DFT results

hexagonal SnRh3 in P63/mmc, hexagonal; DFT-r2SCAN; volume of the unit cell (8 atoms): 120.9 Å³
Sr3Ni6P2As4 in Immm; DFT-PBE; cell volume: 525.3 Å³; number of formula units Z: 2
orthorhombic Zr3GeO8 in Pmmm, orthorhombic; DFT-PBEsol; unit-cell volume: 143.9 Å³; number of atoms in the cell: 12
orthorhombic Ti2PbSrO6 in Pmm2, orthorhombic; DFT-PBE; unit cell volume (Z = 1): 138.5 Å³
chalcopyrite silver gallium selenide; PET-OMAD-S (machine-learned potential); conventional cell volume: 388.9 Å³; number of formula units Z: 4
tetragonal Ti2Gd2O5Se2 in I4/mmm, tetragonal; DFT-r2SCAN; unit cell volume (22 atoms): 352.2 Å³
perovskite gadolinium scandate; rigid-ion Morse (force field); unit cell volume (Z = 4): 254.0 Å³
rhombohedral VTiO3 in R3c, rhombohedral; r2SCAN+rVV10 (remark: not the ground state); conventional cell volume (hexagonal axes): 307.7 Å³; number of atoms in the cell: 30; volume per atom: 10.26 Å³
orthorhombic ZnCdO2 in Pmmm, orthorhombic; MACE-MPA-0 (machine-learned potential); volume of the unit cell: 142.8 Å³; number of formula units Z: 3; volume per atom: 11.90 Å³
monoclinic In2Al2Ga4TeSe3S4 in Cm, monoclinic; rev-vdW-DF2; cell volume: 808.2 Å³; number of atoms in the cell: 32
LuScTi4Co6 in I4/mmm; r2SCAN+rVV10; cell volume: 341.1 Å³; number of atoms in the cell: 24; volume per atom: 14.21 Å³
orthorhombic AlGaScN3 in Imm2, orthorhombic; DFT-PBEsol; volume of the unit cell: 116.4 Å³; number of atoms in the cell: 12; volume per atom: 9.702 Å³
monoclinic AlAg5 in P2/m, monoclinic; DFT-PBE; unit-cell volume: 104.6 Å³; number of atoms in the cell: 6
monoclinic V4Th2SrBaO12 in Pm, monoclinic; DFT-r2SCAN; cell volume (20 atoms): 243.6 Å³
rhombohedral Zn5STe4 in R3m, rhombohedral; DFT-PBEsol; unit cell volume (hexagonal axes): 806.5 Å³; number of atoms in the cell: 30
Tl6SeI4 in P4/mnc; vdW-DF3-opt2; cell volume V (22 atoms): 811.4 Å³
rhombohedral TiCs2Po3O12 in R-3m, rhombohedral; DFT-r2SCAN; cell volume (hexagonal axes): 890.5 Å³; number of formula units Z: 3
monoclinic AsSBr in P21/m, monoclinic; r2SCAN+D3(BJ); cell volume (Z = 2): 153.2 Å³
rhombohedral MnAl3Zn2S8 in R-3m, rhombohedral; DFT-r2SCAN; unit-cell volume (hexagonal axes, 42 atoms): 756.8 Å³
monoclinic Si3C4 in C2/m, monoclinic; DFT-PBEsol; unit-cell volume: 279.4 Å³; number of formula units Z: 4
orthorhombic SnPb2SSe2 in Immm, orthorhombic; PET-OMat-S (machine-learned potential); unit-cell volume: 340.7 Å³; number of formula units Z: 2
Li4Cr3ZnO8 in R-3m; PBE+U; volume of the unit cell (hexagonal axes): 441.6 Å³; number of formula units Z: 3
tetragonal Ti3MgSr4O10 in I4/mmm, tetragonal; MACE-MPA-0 (machine-learned potential); conventional cell volume: 483.4 Å³; number of atoms in the cell: 36
monoclinic Pt3NbS6Se2 in P2/m, monoclinic; GFN1-xTB (tight binding); volume of the conventional unit cell (12 atoms): 205.5 Å³
orthorhombic SnGe3S4 in Cmmm, orthorhombic; DFT-PBEsol; conventional cell volume: 321.6 Å³; number of formula units Z: 2
hexagonal GaHf2C in P63/mmc, hexagonal; DFT-r2SCAN; cell volume (8 atoms): 129.7 Å³
hexagonal indium bismuthide (InBi) in P-6m2, hexagonal; DFT-r2SCAN; unit cell volume (2 atoms): 59.52 Å³; volume per atom: 29.76 Å³
trigonal C3Si in P3m1, trigonal; PET-MAD-S 1.6 (machine-learned potential); conventional cell volume (Z = 3): 95.92 Å³
rock-salt AlAs in Fm-3m; r2SCAN+D4; cell volume: 143.6 Å³; number of formula units Z: 4; volume per atom: 17.95 Å³
cubic osmium monosilicide (OsSi) in Pm-3m, cubic; DFT-PBEsol; unit-cell volume (2 atoms): 25.37 Å³; volume per atom: 12.69 Å³
rhombohedral Si3C in R-3m, rhombohedral; DFT (LDA); volume of the unit cell (hexagonal axes): 339.0 Å³; number of atoms in the cell: 24
Pb3Ge13 in P3m1; DFT-PBE; unit-cell volume (16 atoms): 436.4 Å³; volume per atom: 27.27 Å³